Computed values

HSEsol predicts that GeSi₂ (P3m1) has a calculated smallest valence-to-conduction band gap at the same k-point of 1.703 eV.

PET-MAD-S 1.6 (machine-learned potential) predicts that Cu₃Ga₃SiSe₈ (P4̄) has a formation energy of -0.57 eV/atom.

r²SCAN gives CdSnN2 (I-42d) a V/N of 15.6 Å3/atom.

r²SCAN with HSE06 band edges predicts that F substituting for O in BaMgO₂ (Cmcm) (site 4c at 0 0.69 0.25) has a (0/+1) defect level above the top of the valence band of 4.66 eV and a (0/+1) defect level below the bottom of the conduction band of 0.03 eV.

LDA gives Mg₃Lu₄Al (P4/mmm) (+1.2% biaxial strain in the (001) plane) a DOS within ~0.2 eV of EF of 0.885 states/eV per atom.

HSE06 predicts that Ca₃S₂Se (Immm) has a calculated smallest valence-to-conduction band gap at the same k-point of 3.782 eV and a directional harmonic mean hole mass ⟨1/mh*⟩⁻¹ of 0.498 m0.

LDA gives Zr3SSe5 (Cm) a V/N of 23.0 Å3/atom.

r²SCAN predicts that the Na₃Ga₃Te₂O₁₂(100) surface (Ia3̄d) (remark: may be polar) has a surface formation energy of 1.58 J m⁻².